Crystal; Space group; Method; Result
K4Cr2O7; C2; r2SCAN+U; "electron effective mass along b 18 m0; electron effective mass in a direction tilted 3 degrees from the c axis 23 m0"
NdDy2In3Se6; C2/m; r2SCAN+rVV10; "electron effective mass me* along the a direction 0.45 m0; electron effective mass along b 0.50 m0; electron effective mass perpendicular to the ab plane 5.5 m0"